Computed values

- Fr2NaCdF6 in Fm-3m, no. 225: DFT-r2SCAN total magnetic moment per formula unit 1.0 μB
- MgZnSi in Cmmm, no. 65: DFT-r2SCAN total magnetic moment per formula unit 0.00 μB
- CrPd3As2 in Ibam, no. 72: DFT-HSE06 (remark: another spin order may be lower) total magnetic moment per formula unit 2.59 μB
- Rh7Co2 in P-31m, no. 162: DFT-PBEsol (remark: not the ground state) total magnetic moment per formula unit 3.97 μB
- CdFeF5 in C2/c, no. 15: DFT-r2SCAN total magnetic moment per formula unit 0.00 μB
- RbBaMnO4 in Pnma, no. 62: r2SCAN+U (remark: the magnetic order is undecided) total magnetic moment per formula unit 2.00 μB
- Ti5IrO12 in F222: r2SCAN+U (remark: the magnetic order is undecided) total magnetic moment per formula unit 1.00 μB
- RbCeZn2Br8 in R-3, no. 148: r2SCAN+U total magnetic moment per formula unit 1.00 μB
- Hf4CN3 in R-3m, no. 166: DFT-r2SCAN total magnetic moment per formula unit 0.00 μB
- CaFeSb2O6 in R3, no. 146: LAK (remark: another spin order may be lower) total magnetic moment per formula unit 4.0 μB
- BaMnRhAs2 in I-4m2, no. 119: DFT-r2SCAN (remark: other calculations of this phase find no net moment) total magnetic moment per formula unit 2.84 μB
- Na2CdS2 in P-3m1, no. 164: DFT-r2SCAN total magnetic moment per formula unit 0.00 μB
- BSe in P63/mmc: HSE06+D3 total magnetic moment per formula unit 0.00 μB
- LaFeN2 in P3121, no. 152: OFR2 (remark: other calculations of this phase find no net moment) total magnetic moment per formula unit 1.52 μB
- RbK3O in P63/mmc, no. 194: DFT-PBEsol total magnetic moment per formula unit 0.00 μB
- Ba3LaMo3O12 in R3c, no. 161: r2SCAN+U (remark: the magnetic order is undecided) total magnetic moment per formula unit 0.00 μB
- Rb3Np2VS6 in C2/m, no. 12: r2SCAN+rVV10 total magnetic moment per formula unit 10.00 μB
- CdCo3O4 in P3m1, no. 156: DFT-HSE06 (remark: another spin order may be lower) total magnetic moment per formula unit 9.00 μB
- MnTe in I-4m2: LDA+U total magnetic moment per formula unit 0.00 μB
- Tl2HgSe4 in I-42d, no. 122: r2SCAN+rVV10 total magnetic moment per formula unit 0.00 μB
- rubidium beryllium fluoroborate (RbBe2(BO3)F2) in R-3c, no. 167: DFT-r2SCAN total magnetic moment per formula unit 0.00 μB
- CaAgCl3 in R3c, no. 161: r2SCAN+rVV10 total magnetic moment per formula unit 0.00 μB
- CoHF3 in P21/c, no. 14: r2SCAN+U total magnetic moment per formula unit 0.00 μB
- Sr2GeS4 in P21/m: DFT-r2SCAN total magnetic moment per formula unit 0.00 μB